crystal, symmetry, system, functional, result
orthorhombic RhNiAgAl3, No. 38, -, MACE-MPA-0 (machine-learned potential), minimum optical phonon frequency ω_min at the Γ point (imaginary modes negative) 64.58 cm-1
monoclinic La4CoN, No. 12, -, r2SCAN+rVV10, ρλ figure of merit along the worst transport axis 36.6 ×10⁻¹⁶ Ω m²; degree of transport spin polarisation -4 %
monoclinic HfTi5C5, No. 12, -, "phonons alone in r2SCAN, at 300 K", electron MFP at 300 K from r²SCAN 6.7 nm
orthorhombic Ba5AuP2O, No. 36, -, r2SCAN+rVV10, formation energy relative to the convex hull 65 meV atom⁻¹; cohesive energy 4.21 eV per atom; calculated density 5.79 g/cm3; formation energy with SOC -1.440 eV per atom
VP2O7, C2/c, at 300 K, r2SCAN+U, force from third-order IFCs as % of that from second-order IFCs at classical thermal displacements 13; percent of heat-carrying phonon scattering due to four-phonon processes 9; percentage of κ_lat carried by phonon coherences 4
hexagonal ordered Si0.5Ge0.5, No. 187, -, PET-OMat-S (machine-learned potential), volume 22.0 Å3/atom
trigonal Pb2Bi2Se5, No. 164, mobile electrons, HSE06 + SOC, "(PF/τ)_max (600 K, abs(S) ≥ 100 μV/K) 4.2 ×10¹⁰ W/(m K² s)"
monoclinic Rb2HgF5, No. 15, -, r2SCAN, elastic tensor component C46 -3.9 GPa